formula, space group, functional, result
monoclinic SnMnF4, Cc, DFT-r2SCAN, unit-cell volume 341.5 Å³; number of formula units Z 4
Zn2GaVN4, I-4, DFT-r2SCAN, unit-cell volume (Z = 2) 182.2 Å³; volume per atom 11.39 Å³